formula	space group	method	result
ordered PdSn$_{0.25}$Si$_{0.75}$	Pm, No. 6	r2SCAN meta-GGA	per-atom electron population of the occupied Si(3p) states 2.7; band center ε_3p − E$_F$ of occupied Si states -4.19 eV
C$_7$H$_7$BrN$_2$S	P$\bar{1}$, No. 2	r²SCAN+rVV10	per-atom electron population of the occupied C(2p) states 2.7; VBM-referenced center of mass of the occupied C 2p partial DOS -5.13 eV; per-atom electron population of the occupied H(1s) states 0.6; VBM-referenced center of mass of the occupied H 1s partial DOS -6.72 eV; per-atom electron population of the occupied N(2p) states 3.9; VBM-referenced center of mass of the occupied N 2p partial DOS -5.87 eV